Calculated properties

Formula & Symmetry & Case & Functional & Remark & Uniaxial stress (tension positive) [GPa] \\
\hline
trigonal GaBPSb & P3m1 & uniaxial [0001] strain of -3% & GGA-PBEsol & doubtful & -7.520 \\
PbSi3C3Sn & P3m1 & -1.5% uniaxial strain along [11-20] & rev-vdW-DF2 & - & -3.640 \\